Simulation summary

AlInTaZr in P4mm, No. 99; r2SCAN; cell volume (Z = 1) 76.52 Å³
Ag4BiSb in F-43m, No. 216; PBEsol; unit cell volume 490.2 Å³; number of formula units Z 4; volume per atom 20.43 Å³
ClCr2Sb in R-3m, No. 166; PET-OMat-S (machine-learned potential); cell volume (hexagonal axes, Z = 3) 259.5 Å³
CuRhScSi in F-43m, No. 216; optB88-vdW; unit cell volume (16 atoms) 233.3 Å³
BiO2 in P42/mnm, No. 136; MACE-MPA-0 (machine-learned potential); unit-cell volume 95.37 Å³; number of atoms in the cell 6
C2N2 in Pbca, No. 61; rVV10; unit cell volume (16 atoms) 256.4 Å³; volume per atom 16.02 Å³
AsSI in P3m1; PBEsol+D3(BJ); unit cell volume 73.18 Å³; number of formula units Z 1
HfRuTaO7 in Immm; r²SCAN+rVV10; volume of the unit cell 510.4 Å³; number of atoms in the cell 40; volume per atom 12.76 Å³
AuNa3Se2 in R-3c, No. 167; WC; unit cell volume (hexagonal axes) 934.1 Å³; number of formula units Z 6
Al3Co2 in P-3m1, No. 164; PBEsol; unit-cell volume (Z = 1) 66.54 Å³; volume per atom 13.31 Å³
La4Ga2O in I4/mmm; r2SCAN; volume of the conventional unit cell 389.5 Å³; number of atoms in the cell 14
TiAgGa in P63/mmc; r2SCAN; cell volume V 97.89 Å³; number of atoms in the cell 6
Pd7Ti in Fm-3m, No. 225; GFN1-xTB (tight binding); unit-cell volume (32 atoms) 495.8 Å³
Fe2Pt3 in I4/mmm; r2SCAN; unit cell volume (Z = 2) 141.9 Å³
ErAuAl in Pnma; r2SCAN; cell volume V 242.0 Å³; number of atoms in the cell 12
Cd2P2Sr in C2/m, No. 12; PET-MAD-S 1.6 (machine-learned potential); cell volume (10 atoms) 239.8 Å³
ordered Ta0.5Nb1.5O5 in Cm, No. 8; PBEsol; volume of the conventional unit cell (28 atoms) 385.1 Å³; volume per atom 13.75 Å³
FeLa2O4 in I4/mmm, No. 139; PBEsol; volume of the unit cell (Z = 2) 181.7 Å³
akimotoite (MgSiO3) in R-3; LDA; volume of the conventional unit cell (hexagonal axes) 258.4 Å³; number of atoms in the cell 30; volume per atom 8.614 Å³
FePt2Cu in P4/mmm; r2SCAN; unit cell volume 54.74 Å³; number of atoms in the cell 4; volume per atom 13.69 Å³
CaP in Fm-3m, No. 225; PBEsol; unit cell volume 191.5 Å³; number of formula units Z 4
Fe3CoSn4 in Im-3m; PBEsol (remark: not the ground state); unit cell volume (Z = 2) 236.3 Å³; volume per atom 14.77 Å³
gudmundite (FeSSb); LDA; unit cell volume (12 atoms) 186.7 Å³; volume per atom 15.56 Å³
Hg3Se5Zn2 in R3m, No. 160; r2SCAN; conventional cell volume (hexagonal axes) 801.3 Å³; number of formula units Z 3
A-type O3Y2; PBEsol; unit cell volume (5 atoms) 66.26 Å³
Ac2MgO6Ti in C2/m, No. 12; r2SCAN; volume of the unit cell 253.8 Å³; number of formula units Z 2
LuAgMgS3 in R3m; PBEsol; unit-cell volume (hexagonal axes, Z = 6) 732.2 Å³; volume per atom 20.34 Å³
TlAu3O6 in C2/m; rVV10; conventional cell volume 298.4 Å³; number of atoms in the cell 20; volume per atom 14.92 Å³
Hf3Nb4Pt in P4mm; r2SCAN; conventional cell volume (8 atoms) 151.2 Å³
CaI6MgV in P312, No. 149; rev-vdW-DF2; conventional cell volume (Z = 1) 317.3 Å³; volume per atom 35.26 Å³
Al4Fe2Mn in R-3m, No. 166; PET-OMat-S (machine-learned potential); unit-cell volume (hexagonal axes) 284.6 Å³; number of atoms in the cell 21
Cu8Ga4MnSr in I4/mcm, No. 140; PBE; unit-cell volume (Z = 4) 852.3 Å³